DFT results

r2SCAN+rVV10 gives monoclinic RbNa2GaI4 [P2/m, #10] an energy above the convex hull of 79 meV per atom, a cohesive energy per atom of 2.70 eV per atom, a crystal density of 3.96 g/cc and a formation energy E_f calculated with spin–orbit coupling (SOC) of -1.189 eV per atom.
r2SCAN predicts that orthorhombic PtAu3Ga2 [Cmc2_1, #36] has a density of states at the Fermi level with spin-orbit coupling of 0.28 per eV per atom.